DFT results

orthorhombic CsAlTe$_2$ (space group Immm, No. 71) by PBEsol => volume 40.2 Å3/atom